DFT results

compound & space group & system & method & S (AMSET, n_e = 10¹⁹ cm⁻³, T = 900 K) [μV K⁻¹] & AMSET power factor at 900 K and optimal electron doping [μW/(cm K²)] & AMSET power factor at 900 K and optimal electron doping along the most favourable axis [μW/(cm K²)] & n-type power factor anisotropy at 900 K (AMSET, best-axis peak over worst-axis value at the same doping) & maximum n-type thermoelectric figure of merit at 900 K for an assumed κ_L \\
\hline
Se2S & C2 & temperature: 900, bands: hse06, carriers: electrons, doping: 19 & AMSET without the carriers' screening of phonons (r2SCAN's bands fitted to HSE06's, with spin-orbit coupling) & -526 & 14.1 & 29.9 & 5.2 & 0.68 \\